Compound & Space group & Theory & R at λ = 450 nm [%] & R at λ = 550 nm [%] & R at λ = 633 nm [%] & R at λ = 650 nm [%] \\
\hline
tetragonal SnAlHf6 & P4/mmm & DFT-r2SCAN & 53 & 55 & 58 & 59 \\
hexagonal FeTi6S2 & P-62m & DFT-r2SCAN & 51 & 57 & 60 & 60 \\
HfTeSe & P21/m & r2SCAN+rVV10 & 28 & 49 & 49 & 49 \\
tetragonal Zn3PtY4 & P4/mmm & DFT-r2SCAN & 44 & 47 & 51 & 51 \\
rhombohedral Mo6DyS8 & R-3 & DFT-r2SCAN & 40 & 46 & 46 & 45 \\
monoclinic PtY6As2S3 & C2/m & DFT-r2SCAN & 25 & 23 & 27 & 30 \\
tetragonal GaZn2Ta & P4/mmm & DFT-r2SCAN & 50 & 46 & 43 & 43 \\
orthorhombic Pd9Hf5P7 & Amm2 & DFT-r2SCAN & 43 & 47 & 50 & 50 \\
HfZrNbAu & P4mm & DFT-r2SCAN & 49 & 55 & 59 & 60 \\
Rh4Pd5Si4 & I4/m & DFT-r2SCAN & 48 & 53 & 56 & 56 \\
monoclinic ZnCuRuLa2 & P2_1/m & DFT-r2SCAN & 55 & 59 & 60 & 59 \\
cubic HoB6 & Pm-3m & DFT-r2SCAN & 25 & 13 & 15 & 36 \\
triclinic IrNbTi3 & P-1 & DFT-r2SCAN & 54 & 59 & 60 & 60 \\
tetragonal Ir3HfSc2 & P4/mmm & DFT-r2SCAN & 39 & 46 & 59 & 61 \\
Hf2N & P42/mnm & DFT-r2SCAN & 40 & 41 & 44 & 45 \\
Pd9AuSn2 & P4/mmm & DFT-r2SCAN & 58 & 60 & 64 & 64 \\
orthorhombic Sn2IrBa & Cmcm & DFT-r2SCAN & 39 & 39 & 43 & 43 \\
V2Mo6Al & C2/m & DFT-r2SCAN & 59 & 61 & 63 & 63 \\
orthorhombic Ga2IrLa6 & Amm2 & DFT-r2SCAN & 52 & 58 & 60 & 60 \\
hexagonal CuSrSi & P6_3/mmc & DFT-r2SCAN & 60 & 67 & 65 & 64 \\
monoclinic ReN2 & P2_1/c & DFT-r2SCAN & 49 & 47 & 46 & 45 \\
tetragonal RhSc2Ge2 & P4/mbm & DFT-r2SCAN & 51 & 45 & 46 & 46 \\
monoclinic Y3Ca2S6 & C2/m & DFT-r2SCAN & 16 & 12 & 10 & 9 \\
tetragonal In2AgHf & P4/mmm & DFT-r2SCAN & 54 & 57 & 54 & 53 \\
monoclinic GaIr2 & C2/m & DFT-r2SCAN & 54 & 61 & 61 & 61 \\
orthorhombic Rh2La3Ge3 & Cmcm & DFT-r2SCAN & 47 & 48 & 48 & 48 \\
orthorhombic ZnLa2Ge3 & Pmm2 & DFT-r2SCAN & 43 & 48 & 52 & 52 \\
trigonal La2CaAs3 & P-3m1 & r2SCAN+rVV10 & 27 & 22 & 26 & 26 \\
tetragonal In2Ir3Mg & P4/mmm & DFT-r2SCAN & 46 & 52 & 54 & 54 \\
rhombohedral Ni8La3Ca & R3m & DFT-r2SCAN & 56 & 52 & 54 & 55 \\
Na2PdH2 & I4/mmm & DFT-r2SCAN & 40 & 44 & 47 & 46 \\
orthorhombic AgPtMg3 & Cmcm & DFT-r2SCAN & 66 & 65 & 71 & 72 \\